First-principles data

| formula | space group | theory | birefringence at 589 nm, if that lies below the direct gap | refractive index at 589 nm, if that lies below the direct gap |
|---|---|---|---|---|
| Mg3Te2Se | Cmc21 | r2SCAN with independent particles and HSE06's gap, at 589 nm | 0.026 | 2.35 |